First-principles data

Task: estimate the r2SCAN result for the (10-10) surface of Pt2Al3 (P-3m1) (ending in half a plane of Al over PtAl).
Answer: perpendicular relaxation of the outermost aluminum atoms away from the slab's central plane -0.07 Å